crystal & symmetry & system & functional & result \\
\hline
Sc2MgSi2 & P4/mbm & (100) surface, ending in half a plane of Mg over Si & DFT (r2SCAN) & Δz of surface Mg (positive away from the slab center) 0.00 Å \\
Ta6Zn7 & R-3m & (10-11) surface, ending in half a plane of Zn over 2 Zn & DFT (r2SCAN) & Δz of surface Zn (positive away from the slab center) -0.20 Å \\